r2SCAN gives TcCaF6 (R-3) a calculated band gap of 0.00 eV.
HSE06 predicts that Ba2Ca2BiSbO (I4mm) has a calculated band gap of 0.89 eV.
HSE06 gives C13H17BrO5S (P21) a calculated band gap of 5.12 eV.
r2SCAN predicts that GaCuCa (Pnma) has a calculated band gap of 0.00 eV.